First-principles data

Q: What does DFT-r2SCAN give for HfN4TaTi2 [C2/m]?
A: The magnetic moment is 0.00 μB/formula unit.

Q: What does r2SCAN+U give for BaCo4O7Ti [F-43m]?
A: The net magnetic moment is 0.00 μB per formula unit.

Q: What does DFT-r2SCAN give for BiCaLi6Pb2 [Immm]?
A: The net magnetisation per formula unit is 0.00 μ_B.

Task: estimate the DFT-r2SCAN result for HfO8Zr3 [I-42m].
Answer: net magnetic moment 0.00 μB/formula unit

Task: estimate the LDA+SOC result for CoPt2 [I4/mmm].
Answer: net magnetisation per formula unit 2.44 μ_B

Task: estimate the optB86b-vdW result for FeMn2Ni3Pd2 [P2/m] (remark: not the ground state).
Answer: magnetic moment per formula unit 12.87 μB

Task: estimate the DFT-PBEsol result for HgLuV [Fmm2].
Answer: magnetic moment per formula unit 0.00 μB

Task: estimate the RPBE result for CoMn2Rh [Fm-3m] (remark: another spin order may be lower).
Answer: magnetic moment 8.10 μB per formula unit

Q: What does r2SCAN+rVV10 give for 1T-silicon ditelluride?
A: The net moment per formula unit is 0.00 μB.

Q: What does DFT-r2SCAN give for Sc2Rh4Pd2B [I4/mmm]?
A: The total spin moment is 1.16 μB/formula unit.

Task: estimate the DFT-r2SCAN result for CrKMnSe3 [P2_1/m].
Answer: net moment per formula unit 0.00 μB

Q: What does WC give for DyZn [Pm-3m] (remark: other calculations of this phase find no net moment)?
A: The magnetic moment is 4.69 μB per formula unit.

Q: What does DFT-r2SCAN give for MnNi3Pd4 [I4/mmm] (remark: another spin order may be lower)?
A: The net moment is 7.67 μB/formula unit.

Task: estimate the DFT-PBEsol result for BiFeO6Sr2 [Fm-3m] (remark: not the ground state).
Answer: net magnetic moment 2.94 μB/formula unit

Q: What does DFT-r2SCAN give for LiNdS2 [P4/mmm] (remark: 4f moments left out)?
A: The total magnetic moment is 0.00 μB per formula unit.

Task: estimate the DFT-r2SCAN result for Al6CoIr5 [Cmmm].
Answer: total spin moment per formula unit 0.77 μB

Q: What does r2SCAN+rVV10 give for Bi3PaS8Tl3 [R-3m]?
A: The magnetic moment is 0.00 μB per formula unit.

Q: What does DFT (LDA) give for CFeMgNi2 [P4/mmm]?
A: The magnetic moment per formula unit is 0.00 μB.

Q: What does DFT-r2SCAN give for BaBeSi [P6_3/mmc]?
A: The total spin moment per formula unit is 0.00 μB.

Task: estimate the DFT-r2SCAN result for Na3BiZn2O6 [C2/m].
Answer: magnetic moment per formula unit 0.00 μB

Task: estimate the DFT-PBEsol result for BaVS2H [P4/mmm].
Answer: magnetic moment 0.00 μB/formula unit

Task: estimate the DFT-r2SCAN result for CdCe2Na3S6 [C2/m].
Answer: total magnetic moment per formula unit 0.00 μB

Task: estimate the r2SCAN+rVV10 result for AgCrCsTe2 [Cccm].
Answer: magnetic moment 0.00 μB/formula unit

Task: estimate the r2SCAN+U result for La4O9Ti2 [P2/c].
Answer: total spin moment 1.00 μB/formula unit

Task: estimate the DFT-HSE06 result for AlBaCsF6 [F-43m].
Answer: total spin moment per formula unit 0.00 μB

Q: What does PBE+U give for F9FeKZn3 [P-6c2] (remark: another spin order may be lower)?
A: The magnetic moment is 4.00 μB per formula unit.

Q: What does DFT-PBEsol give for IrO6Sr2Zr [C2/m] (remark: another spin order may be lower)?
A: The net magnetic moment is 0.64 μB per formula unit.

Q: What does DFT-r2SCAN give for Ho3Rh9Si2Sn3 [P-62m] (remark: 4f moments left out)?
A: The net moment per formula unit is 0.00 μB.

Task: estimate the DFT-HSE06 result for ErTl [Pm-3m] (remark: other calculations of this phase find no net moment).
Answer: magnetic moment 3.25 μB per formula unit

Q: What does DFT-r2SCAN give for CrLaO6Te [P-31c]?
A: The magnetic moment per formula unit is 0.00 μB.

Task: estimate the DFT-PBEsol result for MgMnO3 [Cmcm] (remark: not the ground state).
Answer: total magnetic moment per formula unit 2.99 μB

Task: estimate the r2SCAN+rVV10 result for Cl2CuH4O4Pb2 [P4mm].
Answer: total magnetic moment per formula unit 0.00 μB